Simulation summary

Co₂Al in Cmmm, no. 65 was studied in DFT (r2SCAN), where its cobalt 3d density of states at the Fermi energy per eV per cobalt atom equals 0.32 and its aluminum 3p density of states at the Fermi energy per eV per aluminum atom equals 0.17.
CaRh₂Ge₂ in I4/mmm, no. 139 was studied in DFT (r2SCAN), where its C11 equals 206 GPa, its C12 equals 88.2 GPa, its C13 equals 68.3 GPa, its C33 equals 164 GPa, its C44 equals 56.7 GPa and its C66 equals 91.9 GPa.
Y₈Ge₃Te₄S in R3̄m, no. 166 was studied in r2SCAN+rVV10, where its electric field gradient (EFG) Vzz at germanium nuclei equals -1.01 ×10²¹ V/m², its EFG asymmetry (Ge) equals 0.56, its magnitude of CQ(Ge) equals 4.77 MHz, its highest NQR transition frequency for Ge equals 0.775 MHz, its electric field gradient (EFG) Vzz at sulfur nuclei equals 0.34 ×10²¹ V/m² and its EFG asymmetry (S) equals 0.00.
Within DFT (r2SCAN), Tl₃NbS₄ in I4̄3m, no. 217 (remark: signs depend on the cell's orientation) is found to have a SHG coefficient d14 of 12.0 pm/V.
Ba₄Sr₃Y₅Al₃SiO₁₈N₂ in Pm, no. 6 was studied in DFT (r2SCAN), where its bulk modulus K equals 119 GPa.
C17H13AgClN3S in P-1 was studied in r2SCAN+rVV10, where its mean Bader atomic volume of silver equals 24.1 Å3, its mean Bader atomic volume of carbon equals 10.3 Å3, its mean Bader atomic volume of nitrogen equals 13.0 Å3, its mean Bader atomic volume of hydrogen equals 6.3 Å3, its mean Bader atomic volume of sulfur equals 23.6 Å3 and its mean Bader atomic volume of chlorine equals 31.0 Å3.
Within r2SCAN+rVV10 with HSE06 band edges, a vacancy on the Cd sublattice in CuCdAlTe₃ in Cm, no. 8 (in the growth that favours it most) is found to have a formation energy at the VBM for charge state 0 of 1.01 eV, a formation energy at the VBM for charge state -1 of 1.11 eV and a formation energy at the VBM for charge state -2 of 1.67 eV.
Within r2SCAN+rVV10 with HSE06 band edges, R-3m RbNdS2(10-14) on I-42m Cu2ZnSiTe4(110) (remark: 4f levels left out) is found to have a valence-band offset (film minus the substrate) of -1.20 eV and a conduction-band offset (film minus the substrate) of 1.00 eV.
Within r2SCAN+U+rVV10, Bi₂CoO₅ in Cmc2₁, no. 36 is found to have a net magnetic moment μ of 0.0 μ_B/atom.
Within r2SCAN+rVV10, Tl₂SrCaBr₆ in R3, no. 146 is found to have an electron effective mass m* of 1.30 m_0.
C₁₂H₂₂CoN₄O₆ in P1̄, no. 2 was studied in r2SCAN+rVV10, where its Pugh's ratio B/G equals 2.04, its longitudinal speed of sound equals 4.20 km/s, its transverse speed of sound equals 2.28 km/s, its average sound speed v_avg equals 2.55 km/s, its TD equals 374 K and its lower limit of lattice thermal conductivity equals 1.2 W m-1 K-1.
VSiC₂ in P3m1, no. 156 was studied in OFR2, where its average DOS within approximately ±0.4 eV of the Fermi level equals 0.367 states/eV per atom.
Within PBEsol+DMFT, MnFe₂Co₃ in P4/mmm, no. 123 is found to have a computed band gap of 0.0 eV.
N-type carriers in 3R-tungsten(IV) sulfide was studied in r2SCAN + spin-orbit coupling (remark: The undoped crystal's own electrons and holes change the coefficient by 10 μV/K or more up to 10¹⁸ per cm³ at 900 K, and the second set's often at heavier doping and lower temperature too. Those values hang on the gap, and on giving electrons and holes the same relaxation time. r2SCAN usually makes a gap too narrow. HSE06 gives these bands a gap of 1.45 eV), where its Seebeck coefficient at 600 K and a carrier concentration of 1e+18 cm⁻³ equals -642 uV/K, its Seebeck coefficient at 600 K and a carrier concentration of 1e+19 cm⁻³ equals -445 uV/K, its Seebeck coefficient at 600 K and a carrier concentration of 1e+20 cm⁻³ equals -260 uV/K and its Seebeck coefficient at 600 K and a carrier concentration of 1e+21 cm⁻³ equals -127 uV/K.
ZrIrPtZn in I4̄m2, no. 119 was studied in DFT (r2SCAN), where its imaginary part of the interband dielectric function at 3 eV equals 18 and its imaginary part of the interband dielectric function at 5 eV equals 12.
K₇NbP₄ in Pmn2₁, no. 31 was studied in r2SCAN+rVV10, where its electron effective mass m* equals 3.70 m_0.
Within DFT (r2SCAN), Ir₆Sn₅B₂ in P6̄2m, no. 189 is found to have an imaginary part of the interband dielectric function at 3 eV of 13 and an imaginary part of the interband dielectric function at 5 eV of 12.
BaAg₂GeSe₂S₂ in C2, no. 5 was studied in r2SCAN+rVV10, where its energy above the convex hull equals 7 meV atom⁻¹, its cohesive energy of the solid equals 3.90 eV/atom and its ρ_calc equals 5.44 g/cm³.
Nb(110) on BeO(11−20) (wurtzite structure) was studied in r2SCAN+rVV10 with HSE06 band edges, where its electron Schottky barrier equals 4.64 eV.
Within HSEsol, Zn2GeS4 in I-4 is found to have a ΔHf of -0.7 eV/atom.
ZnIn₂SnO₆ in R3, no. 146 (at 300 K) was studied in DFT (r2SCAN), where its cubic anharmonic force as a percentage of the harmonic force at classical thermal displacements equals 16, its four-phonon percentage of the total scattering rate of heat-carrying phonons equals 8 and its percentage contribution of tunneling to thermal conductivity equals 4.
Within DFT (r2SCAN), Pd₃Pt₃Ge₂ in Pmmm, no. 47 is found to have a Pt–Ge nearest-neighbor distance of 2.74 Å, a Pd–Pd nearest-neighbor distance of 2.75 Å and a Pd–Pt nearest-neighbor distance of 2.76 Å.
Within HSE06+D3, disodium sulfite (Na₂SO₃) in P3̄, no. 147 is found to have a computed band gap of 6.5 eV.
Within r2SCAN+rVV10 shifted to the HSE06 gap, Rb2Zn3Se4 in Ibam is found to have a refractive index in the long-wavelength limit of 2.24, an electronic part of the relative permittivity (εel) of 5.01, a n at 589 nm of 2.35, a birefringence Δn at long wavelengths of 0.049, a birefringence Δn at 589 nm of 0.059 and a reciprocal dispersive power of 15.